Computed values

PET-OMAD-S (machine-learned potential) predicts that HfTiWN3 [P3m1] has a unit cell volume (Z = 1) of 61.37 Å³.